First-principles data

| Compound | Symmetry | Functional | Result |
|---|---|---|---|
| La8PtZn2 | C2/m | r2SCAN | 5d orbital population per La atom (occupied states) 2.4; EF-referenced center of mass of the occupied La 5d partial DOS -1.25 eV; 4f orbital population per La atom (occupied states) 0.1; EF-referenced center of mass of the occupied La 4f partial DOS -1.03 eV; 5d orbital population per Pt atom (occupied states) 8.9; EF-referenced center of mass of the occupied Pt 5d partial DOS -3.56 eV |
| C8H8Cl2CoN2S2 | C2/c, No. 15 | r²SCAN+rVV10 | shear elastic modulus 9.1 GPa; E-modulus 23.5 GPa; Poisson ratio (ν) 0.29; calculated density 1.92 g cm⁻³; K 12.2 GPa; A^U 6.5 |